First-principles data

Formula  Space group  Case  Method  Remark  Result
GaCu2Ba2F12  #2  -  r2SCAN  -  energy above the hull (EAH) 0.0 meV per atom; atomisation energy per atom 4.44 eV atom⁻¹; mass density 5.20 g/cm^3
CsRbNi18In16Sb4  R3m  -  r²SCAN+rVV10  -  mass density 7.82 g/cm^3; ΔE vs. competing phases 47 meV per atom; atomisation energy per atom 3.82 eV atom⁻¹; density of states at the Fermi energy 0.51 per eV per atom
SnAuMgLi  #216  (311) surface plane, Mg-terminated, with Au beneath  r2SCAN  -  WF 3.88 eV
GaLa2CaN  #123  -  r²SCAN+rVV10  -  La quadrupolar coupling constant C_Q (absolute value) 131 MHz; highest nuclear quadrupole resonance frequency of lanthanum 27.9 MHz; EFG tensor eigenvalue V_zz for Ga 0.60 ×10²¹ V/m²; Ga-site field-gradient asymmetry parameter 0.00; Ga quadrupolar coupling constant C_Q (absolute value) 2.47 MHz; highest nuclear quadrupole resonance frequency of gallium 1.24 MHz
calcium indate (CaIn2O4)  #11  -  rMS-RPBEl  -  hole effective mass (harmonic mean over directions) 1.845 m_e
brookite (titanium dioxide)  -  Ti self-interstitial, in the growth that favours it most  r²SCAN with HSE06 band edges  further charges may be stable  formation energy E_f of the defect with charge +4 for a Fermi level at the top of the valence band -12.25 eV; formation energy E_f of the defect with charge +3 for a Fermi level at the top of the valence band -9.07 eV; formation energy E_f of the defect with charge +2 for a Fermi level at the top of the valence band -5.78 eV
CuZn7  #69  -4.5% biaxial strain in the (010) plane  r²SCAN+D3(BJ)  -  computed bandgap energy 0.00 eV
ordered Mg0.5Hg0.5Te  #39  -  SevenNet-0 (machine-learned potential)  -  bulk modulus 35 GPa
C6H11NSe5  #1  at 6 GPa  rVV10  -  electron band mass 1.02 m_e
IrTi2Si2  #127  (100) surface plane, 6.1 Å film  HISS  doubtful: it includes the strain energy of another functional's geometry  surface formation energy 2.64 J/m²
cobalt monoboride (CoB)  #62  +3% shear strain between [100] and [010]  PET-MAD-S 1.6 (machine-learned potential)  -  strain energy per atom 3.850 meV per atom; σ_shear 5.496 GPa
ordered Ga0.2Al0.8Sb  #44  -  Boltzmann equation in r²SCAN+rVV10  -  r2SCAN BTE coherent share of κ_lat at 300 K 0.46 %; max-to-min anisotropy ratio of the phonon thermal conductivity at 300 K from r²SCAN BTE calculations 1.28; worst-direction phonon thermal conductivity k_ph at 300 K (Boltzmann transport, r2SCAN) 32.52 W/m-K; mean relative phonon linewidth at 300 K (BTE, r2SCAN) 0.35 %; r2SCAN BTE lattice thermal conductivity at 300 K, averaged over x, y and z 36.90 W/m-K; average lattice thermal conductivity at 300 K for a grain size of 20 nm (r2SCAN+rVV10) 3.9 W/m-K